Computed values

| Formula | Method | Remark | Young's modulus E [GPa] | Average coordination number | Average bond length [Å] | Formation energy [eV/atom] | Hydrostatic stress (compression positive) [GPa] |
|---|---|---|---|---|---|---|---|
| amorphous C60B18N17H5 at 2.433 g/cm³ | r²SCAN+rVV10 | a learned potential made the glass | 283 | 3.17 | 1.467 | 0.135 | 4.8 |